Computed values

PBEsol gives ordered Mg0.25Cd0.75S0.25Te0.75 [#156] an elastic Debye temperature θ_D of 174.4 K.

r²SCAN+rVV10 with HSE06 band edges gives a stannite-type Cu2CdSnTe4 (001)/stannite-type Cu2CdGeTe4 (001) heterostructure an E_v(Cu2CdSnTe4) - E_v(Cu2CdGeTe4) of -0.00125 eV and an E_c(Cu2CdSnTe4) - E_c(Cu2CdGeTe4) of -0.0142 eV.